Calculations on a monoclinic As$_2$Te$_3$(100)/tetragonal LaCuOS(001) junction with r²SCAN+rVV10 yield a work of separation of 0.61 J/m², a shortest distance across of 2.63 Å and an interface dipole of -0.18 eV.